Calculated properties

B<sub>4</sub>C (Cm) by r2SCAN+rVV10 => E<sub>form</sub> -0.13 eV/atom; vs measured: B4C (R-3m): formation enthalpy -71 kJ/mol (298 K)
K3LiCr2O8 (P-3m1) by r²SCAN => E<sub>form</sub> -2.14 eV/atom
Ba<sub>2</sub>NiWO<sub>6</sub> (Fm-3m) by r²SCAN => E<sub>form</sub> -2.62 eV/atom
KAu<sub>3</sub>Sn<sub>3</sub> (Pmmn) by r²SCAN => E<sub>form</sub> -0.27 eV/atom
NaCuCrCl<sub>6</sub> (C2) by r2SCAN+U => E<sub>form</sub> -1.31 eV/atom
Cs<sub>5</sub>Ca<sub>2</sub>As<sub>2</sub> (I4/mmm) by r2SCAN+rVV10 => E<sub>form</sub> -0.68 eV/atom
Hf<sub>2</sub>NiSi<sub>2</sub> (C2/m) by AM05 (remark: doubtful: it includes the strain energy of another functional's geometry) => E<sub>form</sub> -0.97 eV/atom
SrGa<sub>2</sub>P<sub>2</sub> (R-3m) by PET-OMat-S (machine-learned potential) => E<sub>form</sub> -0.66 eV/atom
Zr<sub>2</sub>Al<sub>3</sub>Ni (R-3m) by SevenNet-l3i5 (machine-learned potential) => E<sub>form</sub> -0.61 eV/atom
NbMoSe<sub>4</sub> (R3m), SL with (m, n) = (4, 4) by rev-vdW-DF2 => E<sub>form</sub> -0.77 eV/atom
CsAuF<sub>4</sub> (P4/mmm) by RPA@r2SCAN => E<sub>form</sub> -1.56 eV/atom
K2P (R-3m) by r2SCAN+rVV10 => E<sub>form</sub> -0.41 eV/atom
HfS$_{6}$TiZr (P312) by rVV10 => E<sub>form</sub> -1.60 eV/atom
Rh<sub>8</sub>CuNi (P4/nmm), SL with (m, n) = (2, 2) by r²SCAN => E<sub>form</sub> 0.04 eV/atom
ZrAs (I4<sub>1</sub>md) by r²SCAN => E<sub>form</sub> -1.20 eV/atom
Ni3Sn-type MoRh<sub>3</sub> by OFR2 (remark: doubtful: it includes the strain energy of another functional's geometry) => E<sub>form</sub> -0.26 eV/atom